KCo₂CrCl₈ (R3̄, #148) by r2SCAN+U+rVV10 shifted to the HSE06 gap -> refractive index at long wavelengths 1.87, electronic permittivity 3.51, refractive index at 589 nm 1.94, birefringence at long wavelengths 0.018, birefringence at 589 nm 0.029, Abbe number 14